DFT results

## KCr3S3 [#176]
r²SCAN results
shortest Cr–S distance: 2.41 Å
shortest K–S distance: 3.40 Å

## C8H10CdClN5O2S2 [P21]
r2SCAN+rVV10 results
shortest Cd–N distance: 2.30 Å
shortest H–Cl distance: 2.30 Å